DFT results

La3B2N4 [Immm] was studied in DFT-r2SCAN, where its DOS at EF equals 0.12 per eV per atom.
SnRb2I5 [Cm] was studied in r2SCAN+rVV10, where its DOS at EF equals 0.21 per eV per atom.
Within DFT-r2SCAN, Ga3PdEu [Cmcm] is found to have a DOS at EF of 0.40 per eV per atom.
ZrHf3N2 [P-3m1] was studied in DFT-r2SCAN, where its DOS at EF equals 0.72 per eV per atom.
InYLa2 [I4/mmm] was studied in DFT-r2SCAN, where its DOS at EF equals 1.12 per eV per atom.
CaPd4Ga2Al [R-3m] was studied in DFT-r2SCAN, where its DOS at EF equals 0.39 per eV per atom.
Within DFT-r2SCAN, Ga4Pd2RuLa [R-3m] is found to have a DOS at EF of 0.42 per eV per atom.
Pt2RhNi9 [P4/mmm] was studied in DFT-r2SCAN, where its DOS at EF equals 1.19 per eV per atom.
CaBiNiO(PO4)2 [Pnma] was studied in r2SCAN+U, where its DOS at EF equals 0.11 per eV per atom.
Within DFT-r2SCAN, Au6Cu2Pd3 [P-1] is found to have a DOS at EF of 0.29 per eV per atom.
Within DFT-r2SCAN, Zn2Au6Cu [P42/mnm] is found to have a DOS at EF of 0.27 per eV per atom.
Within DFT-r2SCAN, Ca3Ag8Al [R3m] is found to have a DOS at EF of 0.40 per eV per atom.
Within DFT-r2SCAN, PdTi7 [I4/mmm] is found to have a DOS at EF of 0.73 per eV per atom.
Within DFT-r2SCAN, Zn4LaCa [F-43m] is found to have a DOS at EF of 0.43 per eV per atom.
Within DFT-r2SCAN, La5MgAg4 [P4/mmm] is found to have a DOS at EF of 0.83 per eV per atom.
hexagonal Laves phase V2Zr was studied in DFT-r2SCAN, where its DOS at EF equals 1.14 per eV per atom.
S-phase Al2CuMg was studied in DFT-r2SCAN, where its DOS at EF equals 0.27 per eV per atom.
CuSc6P2 [P-62m] was studied in DFT-r2SCAN, where its DOS at EF equals 0.55 per eV per atom.
Sc6SbO12 [R-3] was studied in DFT-r2SCAN, where its DOS at EF equals 0.41 per eV per atom.
GaIn8Ag2 [C2/m] was studied in DFT-r2SCAN, where its DOS at EF equals 0.36 per eV per atom.
Within DFT-r2SCAN, RuNi5V2 [Pbam] is found to have a DOS at EF of 0.41 per eV per atom.
Mg5ScLa2 [I4/mmm] was studied in DFT-r2SCAN, where its DOS at EF equals 0.85 per eV per atom.
Within DFT-r2SCAN, Sn3Pd4Ge [Pm] is found to have a DOS at EF of 0.26 per eV per atom.
Zn4Au4Ca3 [Immm] was studied in DFT-r2SCAN, where its DOS at EF equals 0.41 per eV per atom.